Ca4Mn3O12Sb [P-1, no. 2] by r2SCAN+U → states at the Fermi level per eV per atom of its element (Ca 3d) 0.005, states at the Fermi level per eV per atom of its element (Mn 3d) 0.31, states at the Fermi level per eV per atom of its element (Sb 5s) 0.025, states at the Fermi level per eV per atom of its element (Sb 5p) 0.007, states at the Fermi level per eV per atom of its element (O 2p) 0.056